First-principles data

Formula; Space group; experimental value; Theory; Result
BaHgSnS₄; Pnn2; BaHgSnS4 (β, orthorhombic): density = 4.96 g/cm³ (directly measured density); r2SCAN+rVV10; "ΔE_hull 3 meV per atom; cohesion energy 3.72 eV/atom; mass per unit volume 4.98 g/cm³; ΔHf (incl. SOC) -1.047 eV/atom"
RbAgPtF6; P312; -; r2SCAN; "ΔE_hull 28 meV per atom; cohesion energy 3.51 eV/atom; mass per unit volume 4.80 g/cm³; ΔHf (incl. SOC) -1.908 eV/atom"
KSrFeBr₅; C2/c; -; r2SCAN+U+rVV10; "ΔE_hull 81 meV per atom; mass per unit volume 3.39 g/cm³"
GaV₃O₉; C2/c; -; r2SCAN; "ΔE_hull 5 meV per atom; cohesion energy 5.67 eV/atom; mass per unit volume 3.12 g/cm³"
C₁₁H₉Cl₂NO₅; P1̄; -; r2SCAN+rVV10; "ΔE_hull 272 meV per atom; cohesion energy 4.95 eV/atom; mass per unit volume 1.79 g/cm³"
CdBeO2; I-42d; -; r2SCAN; "ΔE_hull 108 meV per atom; cohesion energy 4.65 eV/atom; mass per unit volume 6.15 g/cm³"
FrBrF₂; R3̄m; -; r2SCAN; "ΔE_hull 0.0 meV per atom; mass per unit volume 4.31 g/cm³; ΔHf (incl. SOC) -1.845 eV/atom"
Tl2InI3; Immm; -; r2SCAN+rVV10; "ΔE_hull 35 meV per atom; cohesion energy 2.57 eV/atom; mass per unit volume 6.01 g/cm³; ΔHf (incl. SOC) -0.561 eV/atom"